TcAg3Br2Cl6 in C2/m, #12 / DFT-r2SCAN / spin wave (SW) bandwidth WSW 70 meV